Computed values

O₅Rb₃Ru in P3₁21
functional: r2SCAN meta-GGA
electric field gradient Vzz at Ru: -24.2 ×10²¹ V/m²
ηQ(Ru): 0.84
magnitude of the Ru quadrupole coupling constant: 269 MHz
max. NQR freq. (Ru): 73.0 MHz

BF₄Li in P3₁21
functional: r2SCAN meta-GGA
electric field gradient Vzz at Li: 0.052 ×10²¹ V/m²
ηQ(Li): 0.35
magnitude of the Li quadrupole coupling constant: 0.051 MHz
max. NQR freq. (Li): 0.026 MHz
electric field gradient Vzz at B: -0.025 ×10²¹ V/m²
ηQ(B): 0.21

Al₂Br₈HgSr in R3̄
functional: r2SCAN+rVV10
electric field gradient Vzz at Sr: -0.181 ×10²¹ V/m²
ηQ(Sr): 0.00
magnitude of the Sr quadrupole coupling constant: 1.34 MHz
max. NQR freq. (Sr): 0.223 MHz
electric field gradient Vzz at Al: -1.90 ×10²¹ V/m²
ηQ(Al): 0.00

BiNiTaO6 in P42nm
functional: r2SCAN+U
electric field gradient Vzz at Bi: -9.52 ×10²¹ V/m²
ηQ(Bi): 0.24
magnitude of the Bi quadrupole coupling constant: 97.1 MHz
max. NQR freq. (Bi): 16.1 MHz
electric field gradient Vzz at Ni: -1.59 ×10²¹ V/m²
ηQ(Ni): 0.50

SbZr in P6₃/mmc
functional: r2SCAN+rVV10
electric field gradient Vzz at Zr: -3.46 ×10²¹ V/m²
ηQ(Zr): 0.00
magnitude of the Zr quadrupole coupling constant: 14.7 MHz
max. NQR freq. (Zr): 4.41 MHz

Ti6Ir5Ga in C2/m
functional: r2SCAN meta-GGA
electric field gradient Vzz at Ga: -1.57 ×10²¹ V/m²
ηQ(Ga): 0.22
magnitude of the Ga quadrupole coupling constant: 6.47 MHz
max. NQR freq. (Ga): 3.26 MHz

La2Pd3Ge2 in C2/m
functional: r2SCAN meta-GGA
electric field gradient Vzz at La: 10.4 ×10²¹ V/m²
ηQ(La): 0.40
magnitude of the La quadrupole coupling constant: 51.7 MHz
max. NQR freq. (La): 10.9 MHz
electric field gradient Vzz at Ge: -8.18 ×10²¹ V/m²
ηQ(Ge): 0.23

AsLa₂Se in I4₁/amd
functional: r2SCAN+rVV10
electric field gradient Vzz at La: -5.62 ×10²¹ V/m²
ηQ(La): 0.80
magnitude of the La quadrupole coupling constant: 28.0 MHz
max. NQR freq. (La): 5.59 MHz
electric field gradient Vzz at As: -1.70 ×10²¹ V/m²
ηQ(As): 0.00

C10H6CdN10O6 in C2/c
functional: r2SCAN+rVV10
electric field gradient Vzz at Cd: 1.50 ×10²¹ V/m²
ηQ(Cd): 0.10

CuMg₁₄Y in Amm2
functional: r2SCAN meta-GGA
electric field gradient Vzz at Y: 3.51 ×10²¹ V/m²
ηQ(Y): 0.31
electric field gradient Vzz at Cu: -2.07 ×10²¹ V/m²
ηQ(Cu): 0.09
magnitude of the Cu quadrupole coupling constant: 11.0 MHz
max. NQR freq. (Cu): 5.51 MHz

AlFeW in I4mm
functional: r2SCAN meta-GGA
electric field gradient Vzz at W: 11.5 ×10²¹ V/m²
ηQ(W): 0.07
electric field gradient Vzz at Fe: -0.35 ×10²¹ V/m²
ηQ(Fe): 0.31
electric field gradient Vzz at Al: -0.74 ×10²¹ V/m²
ηQ(Al): 0.01

Au₄Mg₅Rh in P4/mmm
functional: r2SCAN meta-GGA
electric field gradient Vzz at Rh: 2.29 ×10²¹ V/m²
ηQ(Rh): 0.00

CuNi₂Pt₃ in P4/mmm
functional: r2SCAN meta-GGA
electric field gradient Vzz at Ni: 3.77 ×10²¹ V/m²
ηQ(Ni): 0.00
magnitude of the Ni quadrupole coupling constant: 14.8 MHz
max. NQR freq. (Ni): 7.39 MHz
electric field gradient Vzz at Cu: -0.60 ×10²¹ V/m²
ηQ(Cu): 0.00

Au₂Ba₆Pd in P2₁/c
functional: r2SCAN meta-GGA
electric field gradient Vzz at Pd: -3.29 ×10²¹ V/m²
ηQ(Pd): 0.60
magnitude of the Pd quadrupole coupling constant: 52.5 MHz
max. NQR freq. (Pd): 14.8 MHz

SrMgSF2 in P4mm
functional: r2SCAN meta-GGA
electric field gradient Vzz at Sr: 6.57 ×10²¹ V/m²
ηQ(Sr): 0.00
magnitude of the Sr quadrupole coupling constant: 48.5 MHz
max. NQR freq. (Sr): 8.08 MHz
electric field gradient Vzz at Mg: 0.123 ×10²¹ V/m²
ηQ(Mg): 0.00

Au₂CuNi in Cmmm
functional: r2SCAN meta-GGA
electric field gradient Vzz at Ni: 0.54 ×10²¹ V/m²
ηQ(Ni): 0.60
magnitude of the Ni quadrupole coupling constant: 2.11 MHz
max. NQR freq. (Ni): 1.11 MHz
electric field gradient Vzz at Cu: 0.96 ×10²¹ V/m²
ηQ(Cu): 0.55